Computed values

r2SCAN+rVV10 predicts that Lu2In3P5 in Pm has a unit cell volume of 1890 Å³ and a number of atoms in the cell of 80. HSE06 hybrid DFT predicts that manganese diantimonide in No. 140 has a unit cell volume (Z = 4) of 275.5 Å³. SevenNet-l3i5 (machine-learned potential) gives Ca₂ZrBiO₆ in No. 14 a unit cell volume of 281.5 Å³, a number of formula units Z of 2 and a volume per atom of 14.08 Å³. SevenNet-l3i5 (machine-learned potential) gives Ac₂SeSCl₂ in No. 115 a unit cell volume of 188.2 Å³ and a number of formula units Z of 1. r2SCAN meta-GGA gives Mg2YCo2 in I4/mmm a unit cell volume (10 atoms) of 191.9 Å³. r2SCAN meta-GGA gives HfZrO4 in P4/nbm a unit cell volume (12 atoms) of 132.7 Å³. r2SCAN meta-GGA predicts that Zn2SnAs3 in Cc has a unit cell volume (24 atoms) of 578.5 Å³. r2SCAN+D3(BJ)-ATM gives Ba₂HfPtO₆ in No. 225 a unit cell volume (40 atoms) of 545.6 Å³. DFT (PBEsol) gives ZnAlSbSe in No. 160 a unit cell volume (hexagonal axes) of 311.5 Å³ and a number of formula units Z of 3. r2SCAN+rVV10 predicts that pentasulfur hexanitride in No. 15 has a unit cell volume (44 atoms) of 677.2 Å³ and a volume per atom of 15.39 Å³. r2SCAN+rVV10 predicts that NbC₂O₄ in No. 2 has a unit cell volume (14 atoms) of 199.8 Å³. DFT (PBE) predicts that TaWCN in No. 8 has a unit cell volume (Z = 4) of 172.6 Å³ and a volume per atom of 10.79 Å³.